Simulation summary

| Crystal | Space group | Theory | Result |
|---|---|---|---|
| MgZrN2 | R-3m, No. 166 | DFT (r2SCAN) | per-axis rms displacement of Mg atoms from equilibrium at 0 K 0.052 Å; per-axis rms displacement of Zr atoms from equilibrium at 0 K 0.032 Å; per-axis rms displacement of N atoms from equilibrium at 0 K 0.052 Å |
| MgGaF5 | C222_1, No. 20 | DFT (r2SCAN) | per-axis rms displacement of Mg atoms from equilibrium at 0 K 0.050 Å; per-axis rms displacement of Ga atoms from equilibrium at 0 K 0.038 Å; per-axis rms displacement of F atoms from equilibrium at 0 K 0.059 Å |
| ordered Mg0.5Hg0.5SiP2 | I-4, No. 82 | DFT (r2SCAN) | per-axis rms displacement of Mg atoms from equilibrium at 0 K 0.060 Å; per-axis rms displacement of Hg atoms from equilibrium at 0 K 0.040 Å; per-axis rms displacement of Si atoms from equilibrium at 0 K 0.048 Å; per-axis rms displacement of P atoms from equilibrium at 0 K 0.049 Å |
| LiBa2ReN4 | P2_1/m, No. 11 | DFT (r2SCAN) | per-axis rms displacement of Li atoms from equilibrium at 0 K 0.082 Å; per-axis rms displacement of Ba atoms from equilibrium at 0 K 0.038 Å; per-axis rms displacement of Re atoms from equilibrium at 0 K 0.029 Å; per-axis rms displacement of N atoms from equilibrium at 0 K 0.062 Å |
| magnesioferrite (magnesium ferrite) | - | r²SCAN+U | per-axis rms displacement of Mg atoms from equilibrium at 0 K 0.049 Å; per-axis rms displacement of Fe atoms from equilibrium at 0 K 0.039 Å; per-axis rms displacement of O atoms from equilibrium at 0 K 0.053 Å |
| Sr2FeH6 | Fm-3m, No. 225 | DFT (r2SCAN) | per-axis rms displacement of Sr atoms from equilibrium at 0 K 0.041 Å; per-axis rms displacement of Fe atoms from equilibrium at 0 K 0.041 Å; per-axis rms displacement of H atoms from equilibrium at 0 K 0.135 Å |
| ordered BaTe0.2S0.8 | C2/m, No. 12 | r²SCAN+rVV10 | per-axis rms displacement of Ba atoms from equilibrium at 0 K 0.040 Å; per-axis rms displacement of Te atoms from equilibrium at 0 K 0.040 Å; per-axis rms displacement of S atoms from equilibrium at 0 K 0.058 Å |
| MnHfO3 | R-3, No. 148 | r²SCAN+U | per-axis rms displacement of Mn atoms from equilibrium at 0 K 0.044 Å; per-axis rms displacement of Hf atoms from equilibrium at 0 K 0.028 Å; per-axis rms displacement of O atoms from equilibrium at 0 K 0.055 Å |
| Sr3Al3Ge2SbO14 | P321, No. 150 | DFT (r2SCAN) | per-axis rms displacement of Sr atoms from equilibrium at 0 K 0.040 Å; per-axis rms displacement of Al atoms from equilibrium at 0 K 0.044 Å; per-axis rms displacement of Ge atoms from equilibrium at 0 K 0.036 Å; per-axis rms displacement of Sb atoms from equilibrium at 0 K 0.030 Å; per-axis rms displacement of O atoms from equilibrium at 0 K 0.058 Å |
| Ca3UO6 | R-3 | DFT (r2SCAN) | per-axis rms displacement of Ca atoms from equilibrium at 0 K 0.046 Å; per-axis rms displacement of U atoms from equilibrium at 0 K 0.026 Å; per-axis rms displacement of O atoms from equilibrium at 0 K 0.059 Å |
| Fe3ZnC | R-3m, No. 166 | DFT (r2SCAN) | per-axis rms displacement of Fe atoms from equilibrium at 0 K 0.041 Å; per-axis rms displacement of Zn atoms from equilibrium at 0 K 0.043 Å; per-axis rms displacement of C atoms from equilibrium at 0 K 0.050 Å |
| Cs2Hg3Ge2S8 | P-1, No. 2 | r²SCAN+rVV10 | per-axis rms displacement of Cs atoms from equilibrium at 0 K 0.053 Å; per-axis rms displacement of Hg atoms from equilibrium at 0 K 0.045 Å; per-axis rms displacement of Ge atoms from equilibrium at 0 K 0.045 Å; per-axis rms displacement of S atoms from equilibrium at 0 K 0.059 Å |
| Y2In | P6_3/mmc, No. 194 | DFT (r2SCAN) | per-axis rms displacement of Y atoms from equilibrium at 0 K 0.045 Å; per-axis rms displacement of In atoms from equilibrium at 0 K 0.041 Å |
| BiCrTeO6 | P-31c, No. 163 | r²SCAN+U | per-axis rms displacement of Bi atoms from equilibrium at 0 K 0.032 Å; per-axis rms displacement of Cr atoms from equilibrium at 0 K 0.037 Å; per-axis rms displacement of Te atoms from equilibrium at 0 K 0.028 Å; per-axis rms displacement of O atoms from equilibrium at 0 K 0.055 Å |
| Rb3TaO4 | Pnma, No. 62 | DFT (r2SCAN) | per-axis rms displacement of Rb atoms from equilibrium at 0 K 0.053 Å; per-axis rms displacement of Ta atoms from equilibrium at 0 K 0.036 Å; per-axis rms displacement of O atoms from equilibrium at 0 K 0.074 Å |
| SrCaMgSbAs | Cmc2_1, No. 36 | r²SCAN+rVV10 | per-axis rms displacement of Sr atoms from equilibrium at 0 K 0.047 Å; per-axis rms displacement of Ca atoms from equilibrium at 0 K 0.053 Å; per-axis rms displacement of Mg atoms from equilibrium at 0 K 0.059 Å; per-axis rms displacement of Sb atoms from equilibrium at 0 K 0.040 Å; per-axis rms displacement of As atoms from equilibrium at 0 K 0.043 Å |